DFT results

r2SCAN gives the fcc Ca(110) surface (terminated by half a layer of Ca over Ca) a scalar surface stress ½ Tr f (positive if tensile) of 0.3 N/m.

r2SCAN gives CaLaMg4Pt2 (space group Amm2) an elastic modulus c$_{11}$ of 86.9 GPa, an elastic modulus c$_{12}$ of 49.7 GPa, an elastic modulus c$_{13}$ of 32.8 GPa, an elastic modulus c$_{22}$ of 86.7 GPa, an elastic modulus c$_{23}$ of 46.8 GPa and an elastic modulus c$_{33}$ of 92.3 GPa.